Within r2SCAN+U, rhombohedral MgNiO<sub>6</sub>ScTa in R3 is found to have a cell volume V (hexagonal axes, Z = 3) of 327.6 Å³. BeMgCd2Te2Se2 in Cmm2 was studied in r2SCAN meta-GGA, where its cell volume V equals 447.9 Å³, its number of formula units Z equals 2 and its volume per atom equals 27.99 Å³. Within r2SCAN meta-GGA, monoclinic YTi<sub>4</sub>N<sub>5</sub> (yttrium titanium nitride) in C2/m is found to have a cell volume V (Z = 2) of 209.2 Å³. trigonal Pt<sub>2</sub>S<sub>2</sub>Se<sub>4</sub>Zr in P3m1 was studied in r2SCAN+D3(BJ)+SOC, where its cell volume V (9 atoms) equals 194.7 Å³. tetragonal silica (SiO<sub>2</sub>) in I4<sub>1</sub>/amd was studied in DFT (PBE), where its cell volume V (Z = 4) equals 106.4 Å³. orthorhombic zinc metatitanate (ZnTiO<sub>3</sub>) in Pnma was studied in PET-OMat-S (machine-learned potential), where its cell volume V equals 205.4 Å³, its number of atoms in the cell equals 20 and its volume per atom equals 10.27 Å³. tetragonal Ta<sub>2</sub>Ti<sub>2</sub>BiSb (tantalum titanium bismuth antimonide) in I4mm was studied in PET-MAD-S 1.6 (machine-learned potential), where its cell volume V equals 249.8 Å³ and its number of formula units Z equals 2. hexagonal CScTeY in P6<sub>3</sub>mc was studied in OFR2, where its cell volume V equals 159.0 Å³ and its number of formula units Z equals 2.